Computed values

We ran GGA-PBEsol on Al$_{2}$Zr$_{2}$O$_{7}$ (space group C2/m, monoclinic) and found that its conventional cell volume is 271.5 Å³, its number of formula units Z is 2 and its volume per atom is 12.34 Å³. When Tb2FeSi2 (space group C2/m) is calculated with GGA-PBE, the conventional cell volume (20 atoms) is 382.4 Å³. We ran r2SCAN+U+rVV10 on Co2ReO4(OH)3 (space group P-3) and found that its conventional cell volume (26 atoms) is 315.9 Å³ and its volume per atom is 12.15 Å³. When NiBiTe (space group Pmn21) is calculated with MACE-MPA-0 (machine-learned potential), the conventional cell volume (Z = 2) is 142.4 Å³. We ran r²SCAN on Pt$_{4}$InB (space group C2/c, monoclinic) and found that its conventional cell volume (24 atoms) is 362.4 Å³ and its volume per atom is 15.10 Å³. We ran SevenNet-l3i5 (machine-learned potential) on CSi7 (space group Cm) and found that its conventional cell volume is 282.7 Å³, its number of formula units Z is 2 and its volume per atom is 17.67 Å³. We ran PBE+U on Be2EuSm4Zn3 (space group P4/mmm) and found that its conventional cell volume (10 atoms) is 236.1 Å³. When Ag$_{4}$CuCl$_{8}$ (space group C2/m, monoclinic) is calculated with r2SCAN+rVV10, the conventional cell volume (26 atoms) is 586.6 Å³. When Pt$_{2}$BrCl$_{5}$I$_{2}$ (space group Cm, monoclinic) is calculated with HSE06+D3(BJ) (remark: doubtful), the conventional cell volume is 495.1 Å³ and the number of formula units Z is 2. When BaAl$_{2}$Sn$_{2}$ (space group I4/mmm, tetragonal) is calculated with LDA, the conventional cell volume is 261.5 Å³ and the number of atoms in the cell is 10. We ran r²SCAN on Y$_{2}$Cu$_{16}$Al (space group R3m, rhombohedral) and found that its conventional cell volume (hexagonal axes, Z = 3) is 772.4 Å³. When BaCuHfO$_{4}$ (space group I4mm, tetragonal) is calculated with GGA-PBEsol, the conventional cell volume (Z = 2) is 184.0 Å³ and the volume per atom is 13.15 Å³. We ran r²SCAN on Hg$_{2}$STe (space group R3m, rhombohedral) and found that its conventional cell volume (hexagonal axes) is 1106 Å³ and its number of formula units Z is 9. We ran HSE06+D3 on HgCl (space group I4/mmm) and found that its conventional cell volume (8 atoms) is 230.3 Å³. When NaCl (space group F-43m) is calculated with r²SCAN, the conventional cell volume (8 atoms) is 235.6 Å³. When CoNi$_{2}$ (space group I4$_{1}$/amd, tetragonal) is calculated with r²SCAN, the conventional cell volume (24 atoms) is 254.5 Å³.